Calculated properties

Crystal; Symmetry; Functional; Result
ilmenite CdSnO3; R-3; SevenNet-0 (machine-learned potential); "cell volume V (hexagonal axes) 407.9 Å³; number of atoms in the cell 30"
Ag2In; Immm; GGA-PBEsol; "cell volume V 110.5 Å³; number of formula units Z 2; volume per atom 18.41 Å³"
FeRu2Al; R-3m; r²SCAN; "cell volume V (hexagonal axes) 157.1 Å³; number of formula units Z 3"
CoCuSn3; P6_3mc; GGA-PBEsol; "cell volume V 189.8 Å³; number of atoms in the cell 10; volume per atom 18.98 Å³"
Rb2InBr5; P4/mmm; GGA-PBEsol; cell volume V (8 atoms) 304.1 Å³
CuAgGa2O4; P2/m; r²SCAN; cell volume V (Z = 1) 92.00 Å³
In2PAs; Cm; GGA-PBE; cell volume V (8 atoms) 224.2 Å³
HfTi3C2N2; Pmmm; GGA-PBEsol; "cell volume V 81.74 Å³; number of formula units Z 1"
Li3Co5O8; R-3m; r2SCAN+U; "cell volume V (hexagonal axes) 410.4 Å³; number of formula units Z 3; volume per atom 8.550 Å³"
Sr2LiAgIn4Si2; Amm2; r²SCAN; "cell volume V 481.7 Å³; number of formula units Z 2"
TaVH; Cm; GGA-PBEsol; "cell volume V (6 atoms) 66.05 Å³; volume per atom 11.01 Å³"
LaCuOTe; P4/nmm; r2SCAN+rVV10; "cell volume V 160.9 Å³; number of atoms in the cell 8"